Computed values

| Formula | Symmetry | System | experiment | Theory | Result |
|---|---|---|---|---|---|
| Ti6Bi2O | #12 | - | - | PBEsol+DMFT | electronic heat capacity coefficient 24.228 mJ/(mol K²) |
| rock salt AgCl | #225 | - | linear thermal expansion coefficient = 31 10⁻⁶/K (cerargyrite, 293 K), Grüneisen parameter = 2.12 (derived from expansion, compressibility and heat capacity), heat capacity = 50.8 J/(mol K) (273 K), standard entropy = 23 cal/(mol K) (298 K, heat capacity integration) | r2SCAN meta-GGA | direction-averaged CLTE at 300 K 26.70 10⁻⁶/K; Grüneisen parameter at 300 K 2.158; heat capacity at constant pressure (300 K) 51.24 J/(mol K); entropy S at T = 298.15 K 95.50 J/(mol K) |
| ScZr2TiBi2 | #107 | - | - | r2SCAN meta-GGA | energy above the convex hull 85 meV atom⁻¹; atomisation energy per atom 4.52 eV atom⁻¹; Fermi-level density of states 0.82 per eV per atom; Sommerfeld constant without mass enhancement 11.52 mJ/(mol K²); mass per unit volume 8.07 g cm⁻³; ΔHf (incl. SOC) -0.381 eV atom⁻¹ |
| La3AlO | #221 | - | - | DFT (PBEsol) | frequency of the lowest Γ-point optical mode (negative values denote imaginary frequencies) 91.17 cm-1; direction-averaged CLTE at 300 K 9.504 10⁻⁶/K; Grüneisen parameter at 300 K 1.311; heat capacity at constant pressure (300 K) 119.90 J/(mol K); entropy S at T = 298.15 K 185.65 J/(mol K) |
| BaSrPtAl | #160 | - | - | r2SCAN+rVV10 | energy above the convex hull 56 meV atom⁻¹; atomisation energy per atom 4.15 eV atom⁻¹; Fermi-level density of states 0.71 per eV per atom; Sommerfeld constant without mass enhancement 6.72 mJ/(mol K²); mass per unit volume 5.31 g cm⁻³; ΔHf (incl. SOC) -0.635 eV atom⁻¹ |
| NiRhIrPt | #99 | - | - | r2SCAN meta-GGA | energy above the convex hull 35 meV atom⁻¹; atomisation energy per atom 5.77 eV atom⁻¹; Fermi-level density of states 0.92 per eV per atom; Sommerfeld constant without mass enhancement 8.68 mJ/(mol K²); mass per unit volume 16.9 g cm⁻³; ΔHf (incl. SOC) -0.047 eV atom⁻¹ |
| ZrTi2Te6 | P-31m | - | - | r2SCAN+rVV10 | energy above the convex hull 13 meV atom⁻¹; atomisation energy per atom 4.32 eV atom⁻¹; Fermi-level density of states 0.37 per eV per atom; Sommerfeld constant without mass enhancement 7.83 mJ/(mol K²); mass per unit volume 6.16 g cm⁻³; ΔHf (incl. SOC) -0.889 eV atom⁻¹ |
| La5Cu2Zn5 | #12 | - | - | r2SCAN meta-GGA | energy above the convex hull 68 meV atom⁻¹; atomisation energy per atom 3.14 eV atom⁻¹; Fermi-level density of states 0.95 per eV per atom; Sommerfeld constant without mass enhancement 26.8 mJ/(mol K²); mass per unit volume 6.45 g cm⁻³ |
| Pd3AuZn8 | #12 | - | - | r2SCAN meta-GGA | energy above the convex hull 64 meV atom⁻¹; atomisation energy per atom 2.62 eV atom⁻¹; Fermi-level density of states 0.28 per eV per atom; Sommerfeld constant without mass enhancement 7.9 mJ/(mol K²); mass per unit volume 10.1 g cm⁻³; ΔHf (incl. SOC) -0.327 eV atom⁻¹ |
| NiS | #176 | - | NiS (NiAs type, P63/mmc): Sommerfeld coefficient = 6 mJ/(mol K²) (approximate, metallic high-temperature or high-pressure phase); NiS (millerite, R3m): cohesive energy = 4.12 eV per atom; NiS (rhombohedral, R3m): density = 5.5 g/cm³ | r2SCAN meta-GGA | energy above the convex hull 54 meV atom⁻¹; atomisation energy per atom 4.24 eV atom⁻¹; Fermi-level density of states 0.49 per eV per atom; Sommerfeld constant without mass enhancement 2.32 mJ/(mol K²); mass per unit volume 4.14 g cm⁻³ |
| Er3Fe4Ge4 | Immm | - | - | r2SCAN meta-GGA | energy above the convex hull 32 meV atom⁻¹; Fermi-level density of states 0.54 per eV per atom; Sommerfeld constant without mass enhancement 14.0 mJ/(mol K²); mass per unit volume 8.89 g cm⁻³; total magnetic moment μ_tot excluding 4f electrons 0.00 μB per formula unit |
| Fr2BaZn3F12 | #166 | - | - | r2SCAN meta-GGA | energy above the convex hull 0.0 meV atom⁻¹; Fermi-level density of states 0.24 per eV per atom; Sommerfeld constant without mass enhancement 10.1 mJ/(mol K²); mass per unit volume 5.54 g cm⁻³; ΔHf (incl. SOC) -2.701 eV atom⁻¹ |
| Hf2ZrTi3Al6 | #12 | - | - | PBEsol+DMFT | electronic heat capacity coefficient 27.78 mJ/(mol K²) |
| Mg14NiVO16 | #123 | - | - | r2SCAN+U | heat capacity Cv at 50 K 16 J/(mol K); heat capacity Cv at 100 K 138 J/(mol K); heat capacity Cv at 200 K 435 J/(mol K); heat capacity Cv at 298 K 592 J/(mol K); heat capacity Cv at 600 K 739 J/(mol K); heat capacity Cv at 1000 K 774 J/(mol K) |
| Ca3RuO6 | #148 | - | - | r2SCAN meta-GGA | vib. entropy (50 K) 8 J/(mol K); vib. entropy (100 K) 40 J/(mol K); vib. entropy (200 K) 121 J/(mol K); vib. entropy (298 K) 193 J/(mol K); vib. entropy (600 K) 346 J/(mol K); vib. entropy (1000 K) 469 J/(mol K) |
| Ca2PdAuP2 | #187 | - | - | r2SCAN meta-GGA | energy above the convex hull 0.0 meV atom⁻¹; atomisation energy per atom 4.16 eV atom⁻¹; Fermi-level density of states 0.17 per eV per atom; Sommerfeld constant without mass enhancement 2.40 mJ/(mol K²); mass per unit volume 6.05 g cm⁻³; ΔHf (incl. SOC) -1.087 eV atom⁻¹ |
| BaAg2Al2 | P4/nmm | - | - | r2SCAN meta-GGA | energy above the convex hull 94 meV atom⁻¹; atomisation energy per atom 3.20 eV atom⁻¹; Fermi-level density of states 0.59 per eV per atom; Sommerfeld constant without mass enhancement 6.95 mJ/(mol K²); mass per unit volume 5.69 g cm⁻³ |
| InO | #139 | - | - | self-consistent phonons (a learned potential corrected by r2SCAN+rVV10, on DFT's structure as the potential relaxed it when warm) | temperature above which the structure is dynamically stable by SCPH with a machine-learning potential corrected to r2SCAN 0.0 K; degree of anharmonicity σ at 600 K from SCPH with a machine-learned potential corrected to r2SCAN, neglecting zero-point vibrations 0.31; static frequency of the softest cell-doubling mode at 600 K (SCPH, r2SCAN-corrected potential) 44 cm-1; static frequency of the lowest Γ-point optical phonon at 600 K from SCPH with an r2SCAN-corrected potential 130 cm-1; lowest static phonon frequency in the supercell at 600 K (SCPH, r2SCAN-corrected potential) 26 cm-1; S_vib (600 K, SCPH, r2SCAN-corrected MLIP) 81.0 J/(mol K) |
| Sr2Cu2O5 | Pbam | - | - | r2SCAN meta-GGA | energy above the convex hull 55 meV atom⁻¹; atomisation energy per atom 4.61 eV atom⁻¹; Fermi-level density of states 0.24 per eV per atom; Sommerfeld constant without mass enhancement 4.95 mJ/(mol K²); mass per unit volume 5.75 g cm⁻³ |
| CaLaPTe | R3m | - | - | r2SCAN meta-GGA | frequency of the lowest Γ-point optical mode (negative values denote imaginary frequencies) 93.01 cm-1; direction-averaged CLTE at 300 K 11.39 10⁻⁶/K; linear thermal expansion coefficient perpendicular to the c axis at 300 K 11.02 10⁻⁶/K; linear thermal expansivity along c at 300 K 12.15 10⁻⁶/K; Grüneisen parameter at 300 K 1.397; heat capacity at constant pressure (300 K) 96.52 J/(mol K) |
| La4Te3 | #220 | - | - | r2SCAN+rVV10 | energy above the convex hull 31 meV atom⁻¹; atomisation energy per atom 5.04 eV atom⁻¹; Fermi-level density of states 0.33 per eV per atom; Sommerfeld constant without mass enhancement 5.46 mJ/(mol K²); mass per unit volume 7.06 g cm⁻³; ΔHf (incl. SOC) -1.547 eV atom⁻¹ |
| Rb2AgCl2F2 | #139 | - | - | r2SCAN meta-GGA | energy above the convex hull 0.0 meV atom⁻¹; atomisation energy per atom 3.18 eV atom⁻¹; Fermi-level density of states 0.12 per eV per atom; Sommerfeld constant without mass enhancement 2.03 mJ/(mol K²); mass per unit volume 3.94 g cm⁻³ |
| NbVTe4 | #164 | (4+4) SL | - | PBEsol+DMFT | electronic heat capacity coefficient 22.086 mJ/(mol K²) |
| K4Cu2SbAs | Amm2 | - | - | r2SCAN+rVV10 | vib. entropy (50 K) 60.0 J/(mol K); vib. entropy (100 K) 150.4 J/(mol K); vib. entropy (200 K) 272.0 J/(mol K); vib. entropy (298 K) 348.0 J/(mol K); vib. entropy (600 K) 485.6 J/(mol K); vib. entropy (1000 K) 587.2 J/(mol K) |